First-principles data

crystal	space group	method	result
Ni2OSCl2	Pmm2	rev-vdW-DF2	unit-cell volume (6 atoms) 100.6 Å³
RbF	Pm-3m	MACE-MPA-0 (machine-learned potential)	unit cell volume 41.21 Å³; number of formula units Z 1